Simulation summary

Task: estimate the DFT (LDA) result for a 2D slab of H1 Se2 V1 (two layers, parallel, Se over V).
Answer: adhesion energy between the two layers 0.211 J/m2